DFT results

* Cu₃LiS₈ (space group R3̄): r2SCAN meta-GGA reflectance contrast between polarisations at 633 nm 17 points, average interband ε2 from 800 to 2500 nm 12.0, volume-normalized absorption cross-section of a small spherical particle in water, averaged over λ = 700–1350 nm 26.0 μm² per μm³, volume-normalized absorption cross-section of a small spherical particle in water, averaged over λ = 400–700 nm 13.3 μm² per μm³